DFT results

formula & symmetry & theory & result \\
\hline
monoclinic lead iridium selenide PbIr₂Se₄ & C2/m, #12 & r2SCAN+rVV10 & total spin moment per formula unit 0.00 μB \\
rhombohedral SiS₂F₁₂ & R3̄m, #166 & HSE06+D3 & magnetic moment 0.00 μB/formula unit \\